Computed values

Compound; Symmetry; Theory; Unit cell volume (14 atoms) [Å³]; Volume per atom [Å³]
SrCa3Sb2O; Imm2; DFT-r2SCAN; 381.5; 27.25